HSE06+SOC predicts that electron carriers in triclinic KLi₃PbO₄ in P-1 has a Seebeck coefficient at 300 K (doping 1e+18 per cm³) of -410 μV/K, a Seebeck coefficient at 300 K (doping 1e+19 per cm³) of -219 μV/K and a Seebeck coefficient at 300 K (doping 1e+20 per cm³) of -73 μV/K.

r2SCAN+SOC gives electron carriers in monoclinic Nb₂NiSe₂S₄ in C2/m (remark: The undoped crystal's own electrons and holes change the coefficient by 10 μV/K or more up to 10²¹ per cm³ at 300 K, up to 10²¹ at 600 K and up to 10²¹ at 900 K, and the second set's often at heavier doping and lower temperature too. Those values hang on the overlap, and on giving electrons and holes the same relaxation time. r2SCAN can close a real gap. HSE06 gives these bands no gap) a Seebeck coefficient at 300 K (doping 1e+18 per cm³) of -5 μV/K and a Seebeck coefficient at 300 K (doping 1e+20 per cm³) of -3 μV/K.

HSE06+SOC predicts that hole transport in rhombohedral KYS₂ in R-3m has a Seebeck coefficient at 300 K (doping 1e+18 per cm³) of 508 μV/K, a Seebeck coefficient at 300 K (doping 1e+19 per cm³) of 316 μV/K, a Seebeck coefficient at 300 K (doping 1e+20 per cm³) of 162 μV/K and a Seebeck coefficient at 300 K (doping 1e+21 per cm³) of 48 μV/K.

r2SCAN+SOC gives hole transport in trigonal In₂TeO₆ in P321 (remark: The holes are so heavy that they may hop rather than move in bands, which the calculation assumes) a Seebeck coefficient at 300 K (doping 1e+18 per cm³) of 788 μV/K, a Seebeck coefficient at 300 K (doping 1e+19 per cm³) of 589 μV/K, a Seebeck coefficient at 300 K (doping 1e+20 per cm³) of 392 μV/K and a Seebeck coefficient at 300 K (doping 1e+21 per cm³) of 198 μV/K.

HSE06+SOC gives hole transport in trigonal Tl₂WO₄ in P-3m1 a Seebeck coefficient at 300 K (doping 1e+18 per cm³) of 696 μV/K, a Seebeck coefficient at 300 K (doping 1e+19 per cm³) of 497 μV/K, a Seebeck coefficient at 300 K (doping 1e+20 per cm³) of 299 μV/K and a Seebeck coefficient at 300 K (doping 1e+21 per cm³) of 106 μV/K.

r2SCAN+SOC predicts that hole transport in rhombohedral BaAl₂Sb₂O₇ in R32 has a Seebeck coefficient at 300 K (doping 1e+18 per cm³) of 605 μV/K, a Seebeck coefficient at 300 K (doping 1e+19 per cm³) of 408 μV/K, a Seebeck coefficient at 300 K (doping 1e+20 per cm³) of 221 μV/K and a Seebeck coefficient at 300 K (doping 1e+21 per cm³) of 91 μV/K.

HSE06+SOC gives electron carriers in monoclinic Pb₂(SeO₄)F₂ in C2/c a Seebeck coefficient at 300 K (doping 1e+18 per cm³) of -628 μV/K, a Seebeck coefficient at 300 K (doping 1e+19 per cm³) of -430 μV/K, a Seebeck coefficient at 300 K (doping 1e+20 per cm³) of -242 μV/K and a Seebeck coefficient at 300 K (doping 1e+21 per cm³) of -93 μV/K.

HSE06+SOC predicts that electrons in In2HfS3 in P21/m has a Seebeck coefficient at 300 K (doping 1e+18 per cm³) of -78 μV/K, a Seebeck coefficient at 300 K (doping 1e+19 per cm³) of -224 μV/K, a Seebeck coefficient at 300 K (doping 1e+20 per cm³) of -88 μV/K and a Seebeck coefficient at 300 K (doping 1e+21 per cm³) of -24 μV/K.

r2SCAN+SOC predicts that electron carriers in monoclinic ZnBeSe₂ in Cm has a Seebeck coefficient at 300 K (doping 1e+18 per cm³) of -342 μV/K, a Seebeck coefficient at 300 K (doping 1e+19 per cm³) of -197 μV/K, a Seebeck coefficient at 300 K (doping 1e+20 per cm³) of -111 μV/K and a Seebeck coefficient at 300 K (doping 1e+21 per cm³) of -32 μV/K.

HSE06+SOC predicts that holes in BaMg2Ti2O7 in Imm2 has a Seebeck coefficient at 300 K (doping 1e+18 per cm³) of 653 μV/K, a Seebeck coefficient at 300 K (doping 1e+19 per cm³) of 455 μV/K, a Seebeck coefficient at 300 K (doping 1e+20 per cm³) of 259 μV/K and a Seebeck coefficient at 300 K (doping 1e+21 per cm³) of 81 μV/K.

r2SCAN+SOC predicts that electron carriers in rhombohedral BaCa₂(AsO₄)₂ in R-3 has a Seebeck coefficient at 300 K (doping 1e+18 per cm³) of -392 μV/K, a Seebeck coefficient at 300 K (doping 1e+19 per cm³) of -203 μV/K and a Seebeck coefficient at 300 K (doping 1e+20 per cm³) of -63 μV/K.

HSE06+SOC gives holes in BaU2O7 in I41/amd (remark: The holes are so heavy that they may hop rather than move in bands, which the calculation assumes) a Seebeck coefficient at 300 K (doping 1e+18 per cm³) of 800 μV/K, a Seebeck coefficient at 300 K (doping 1e+19 per cm³) of 602 μV/K, a Seebeck coefficient at 300 K (doping 1e+20 per cm³) of 404 μV/K and a Seebeck coefficient at 300 K (doping 1e+21 per cm³) of 206 μV/K.